* InVAsF6 (P3, No. 143): TASK (remark: another spin order may be lower) magnetic moment 3.00 μB per formula unit
* TaHoO4 (C2/c, No. 15): r2SCAN (remark: 4f moments left out) magnetic moment 0.00 μB per formula unit